When Cu3NbTe2Se2 in Cmm2 (at 600 K) is calculated with r2SCAN+rVV10, the κ_lat is 2.5 W/m-K, the lattice thermal conductivity without isotope scattering is 2.5 W/m-K, the κ_lat (grain size 100 nm) is 1.6 W/m-K, the phonon thermal diffusivity is 1.5 mm²/s, the volumetric specific heat at constant volume is 1.71 MJ/(m³ K) and the specific-heat-weighted anharmonic phonon linewidth in percent of frequency is 3.5.
When the junction between ZnS₁₋ₓSeₓ (x = 0.9375) and CdₓMg₁₋ₓS (x = 0.0625), coherently strained to (001)-oriented GaAs is calculated with HSE06 with spin–orbit coupling, the CBO (Cd₀.₀₆₂₅Mg₀.₉₃₇₅S relative to ZnS₀.₀₆₂₅Se₀.₉₃₇₅) is 0.442 eV, the VBO (ZnS₀.₀₆₂₅Se₀.₉₃₇₅ relative to Cd₀.₀₆₂₅Mg₀.₉₃₇₅S) is 1.505 eV, the calculated band gap of ZnS₀.₀₆₂₅Se₀.₉₃₇₅ is 2.340 eV and the calculated band gap of Cd₀.₀₆₂₅Mg₀.₉₃₇₅S is 4.288 eV.
When Ba1 Ga6 Zn1 in P4/mmm is calculated with DFT-r2SCAN, the superconducting gap parameter Δ is 0.091 meV, the London penetration depth λ_L is 45 nm, the SC coherence length (ξ) is 1500 nm, the Sommerfeld constant γ including the electron-phonon factor (1 + λ) is 6.7 mJ/(K² mol of formula units), the sum of the spin-up and spin-down DOS at the Fermi energy is 0.24 per eV per atom and the plasma energy ħω_p is 5.3 eV.
When Ag1 Pa1 Rb1 Te3 in P2₁/m is calculated with r2SCAN+rVV10, the magnetization M is 0.00 μB per atom.
We ran DFT-r2SCAN on Al11 Ir1 Sr1 in C2/m and found that its mean atoms-in-molecules (AIM) charge on Sr is 1.26 e, its mean atoms-in-molecules (AIM) charge on Ir is -4.96 e and its mean atoms-in-molecules (AIM) charge on Al is 0.34 e.
We ran DFT-r2SCAN on Ca1 Cu3 Ga2 O12 Ta2 in Pn3̄ and found that its mean atomic volume is 10.4 Å3/atom.
We ran DFT-r2SCAN on C1 Ca1 Ni3 Zn1 in P6/mmm and found that its density of states at the Fermi energy is 0.27 per eV per atom.
We ran r2SCAN+rVV10 with HSE06 band edges on a Br atom occupying a Se lattice site in Ba2 Se4 Si1 in P2₁/m (Wyck. 2e, frac. coords 0.64 0.25 0.95, defect's lowest-energy growth limit) and found that its formation energy in the +1 charge state with the Fermi level at the valence band maximum is -0.38 eV, its formation energy in the 0 charge state with the Fermi level at the valence band maximum is 1.50 eV and its formation energy in the -1 charge state with the Fermi level at the valence band maximum is 3.52 eV.
We ran DFT-r2SCAN on the (101) surface plane of As4 Ge1 Zn2 in Pnma (terminated by Zn₂As over As, from the bulk band edges) and found that its surface ionization potential (IP) is 4.61 eV.
We ran r2SCAN+rVV10 on Sn2S3 in R-3m and found that its softest optical mode frequency at q = 0 (negative if unstable) is 45.55 cm⁻¹.
We ran r2SCAN+rVV10 on C₈H₉BrOS in P1̄ and found that its electron effective mass at 7° from the b axis is 0.71 m_0, its electron effective mass at 13° from the normal to the ab plane is 2.8 m_0 and its m_e* (12° from a*) is 4.6 m_0.
When H in an interstitial position in Al9 Co3 Nd2 in Cmcm is calculated with DFT-r2SCAN (remark: 4f moments left out), the binding energy (BE) of one additional H atom is 0.45 eV, the relaxation volume Ω_rel of an interstitial hydrogen atom is 0.8 Å3 and the change in total magnetization of the cell upon insertion of one H atom is 0.00 μ_B.
We ran r2SCAN+rVV10 on Te4 Ti1 Zn2 in Cm and found that its mean atomic volume is 27.7 Å3/atom.
When Ge2 La3 Pt4 in C2/m is calculated with DFT-r2SCAN, the La 5d orbital occupancy per atom is 2.0, the occupied La 5d band center relative to the Fermi level is -2.73 eV, the La 4f orbital occupancy per atom is 0.2, the occupied La 4f band center relative to the Fermi level is -2.02 eV, the Pt 5d orbital occupancy per atom is 9.0 and the occupied Pt 5d band center relative to the Fermi level is -3.30 eV.
When Cu2 K1 Nb1 S4 in Ama2 is calculated with DFT-r2SCAN, the electric field gradient (EFG) V_zz at potassium nuclei is -0.59 ×10²¹ V/m², the EFG asymmetry (K) is 0.11, the K NQCC (absolute value) is 0.856 MHz, the highest nuclear quadrupole resonance frequency of potassium is 0.429 MHz, the electric field gradient (EFG) V_zz at niobium nuclei is -4.43 ×10²¹ V/m² and the EFG asymmetry (Nb) is 0.13.
We ran DFT-r2SCAN on the (110) surface plane of alpha-Ta₃Ge and found that its work function φ is 3.88 eV.
We ran r2SCAN+rVV10 on EuAu₃(CN)₆·3H₂O in P6₃/mcm and found that its magnetic moment at the Eu site is 6.14 μ_B.
We ran DFT-r2SCAN on Si6 Ti1 V2 in C222 and found that its electric field gradient (EFG) V_zz at titanium nuclei is -2.17 ×10²¹ V/m², its EFG asymmetry (Ti) is 0.09, its Ti NQCC (absolute value) is 13.0 MHz, its highest nuclear quadrupole resonance frequency of titanium is 2.78 MHz, its electric field gradient (EFG) V_zz at vanadium nuclei is -1.75 ×10²¹ V/m² and its EFG asymmetry (V) is 0.96.
We ran r2SCAN+rVV10 on Cl3 I4 Nb3 Se1 in P3m1 and found that its mean atoms-in-molecules (AIM) charge on Nb is 1.46 e, its mean atoms-in-molecules (AIM) charge on Se is -0.70 e, its mean atoms-in-molecules (AIM) charge on I is -0.46 e and its mean atoms-in-molecules (AIM) charge on Cl is -0.60 e.
We ran DFT-r2SCAN on Al3 C3 Hf4 Y2 in C2/c and found that its occupied C 2p band center relative to the Fermi level is -3.00 eV.
When the Hf 4f core level of HfTe3O8 in Ia-3 (reference: hafnium, in space group 194) is calculated with DFT-r2SCAN, the core-level binding energy referenced to the VBM is 14.22 eV, the shift in binding energy is 0.02 eV, the initial-state term of the binding energy shift ΔE_B is -1.96 eV and the final-state part of the XPS binding energy shift is 1.97 eV.
We ran DFT-r2SCAN on CaScCo4 in F-43m and found that its electric field gradient (EFG) V_zz at calcium nuclei is 0.00 ×10²¹ V/m², its electric field gradient (EFG) V_zz at scandium nuclei is 0.00 ×10²¹ V/m², its electric field gradient (EFG) V_zz at cobalt nuclei is -2.63 ×10²¹ V/m², its EFG asymmetry (Co) is 0.00, its Co NQCC (absolute value) is 26.7 MHz and its highest nuclear quadrupole resonance frequency of cobalt is 5.71 MHz.
When Al on Mg's site in wurtzite-derived Mg2SbN3 in Cmc21 is calculated with DFT-HSE06, the (+/0) CTL above the VBM is 2.66 eV and the (+/0) CTL below the CBM is 0.04 eV.
We ran DFT-HSE06 on O8 Pb2 Pt3 in C2/m and found that its calculated E_g (monolayer) is 3.23 eV.
We ran BLYP on rhombohedral perovskite CsGeBr₃ (remark: it relaxed far from the starting structure) and found that its calculated energy band gap is 2.39 eV.
We ran r2SCAN+rVV10 shifted to the HSE06 gap on I1 La1 Tl1 in R3̄m and found that its static index of refraction (electronic only) is 3.50, its electronic dielectric constant is 12.3, its real part of the complex refractive index at 589 nm is 3.81, its optical anisotropy Δn in the long-wavelength limit is 0.342, its birefringence at a wavelength of 589 nm is 0.326 and its optical absorption edge at 1 μm⁻¹ (direct transitions only) is 1.34 eV.
When Si on the Li site in Li1 N3 Si2 in Cmc2₁ (growth conditions giving the lowest defect formation energy) is calculated with r2SCAN with HSE06 band edges, the formation energy in the -3 charge state with the Fermi level at the valence band maximum is 20.02 eV.
When Ca1 Mg12 in I4/mmm is calculated with DFT-r2SCAN, the mean atoms-in-molecules (AIM) charge on Ca is 1.33 e and the mean atoms-in-molecules (AIM) charge on Mg is 0.54 e.
When Fr1 P1 Pt1 in P2₁/c is calculated with r2SCAN+rVV10, the mean atomic volume is 28.8 Å3/atom.
We ran DFT-r2SCAN on Br4 La4 O3 in Pmm2 and found that its distance between the nearest lanthanum and oxygen atoms is 2.38 Å and its distance between the nearest lanthanum and bromine atoms is 3.24 Å.
We ran r2SCAN with spin–orbit coupling on Be2 H8 K3 Na1 in P3̄m1 and found that its VB spin splitting is 0.00 meV, its valence-band spin-splitting coefficient α is 0.00 eV Å, its conduction-band spin splitting is 0.00 meV and its spin-splitting strength α in the conduction band is 0.00 eV Å.
We ran r2SCAN+rVV10 with HSE06 band edges on a Eu atom occupying a Sn lattice site in ilmenite-type TiSnO₃ in R3̄ and found that its (+/0) CTL below the CBM is 1.84 eV.